DFT results

At the r2SCAN meta-GGA level, AuGd₂Ge (Amm2, No. 38) shows a local magnetic moment on Ge of -0.11 μB.